Computed values

With PET-OMat-S (machine-learned potential), we obtain for rhombohedral PtFeSi4 (R-3m) a cell volume (hexagonal axes) of 260.7 Å³ and a number of formula units Z of 3.

Calculations on orthorhombic Ga3PAs2 (Pmn2_1) with GGA-PBEsol yield a unit cell volume (12 atoms) of 261.2 Å³ and a volume per atom of 21.76 Å³.